Calculations on the (Vac_Ga + Zn_Ga) complex in cubic gallium(III) phosphide with r2SCAN (remark: Zn_Ga–v_Ga can rearrange into a lower defect) yield a ΔE relative to the closest pair (lowest found, q = -4, d = 5.45 Å) of -0.32 eV. Calculations on amorphous Bi66Pb34 oxide with r2SCAN+rVV10 (remark: a learned potential made the glass; the cells have voids) yield a material density of 8.14 g/cc. Calculations on MnIr4 (space group I4/m) with r2SCAN yield an average Bader volume of Mn of 9.1 Å³ and an average Bader volume of Ir of 15.3 Å³. Calculations on Ca3Li2N6 (space group Pmma, orthorhombic) with r2SCAN (remark: metallic, and in good metals electrons carry most of the heat) yield a ratio of bulk to shear moduli (K/G) of 1.73, a v_l of 6.95 km s⁻¹, a shear wave velocity of 3.97 km s⁻¹, an average sound velocity of 4.41 km s⁻¹, a Debye temperature (Θ_D) of 568 K and a lower limit of lattice thermal conductivity of 1.6 W/mK.